LaAu5 [P6/mmm, No. 191]
functional: r2SCAN+D3(BJ)
conventional cell volume (6 atoms): 124.6 Å³